Computed values

r²SCAN gives the 237Np Mössbauer spectrum of triclinic Np₃CoRb₂O₁₂ (space group P1) a mean isomer shift δ with respect to NpAl₂ of -66 mm/s.